## CaMgGe2O6 (space group C2/c), F on O's site, site 8f at 0.14 0.26 0.66
r2SCAN with HSE06 band edges results
PL band width W(300 K) for hole capture by the -1 state: 0.80 eV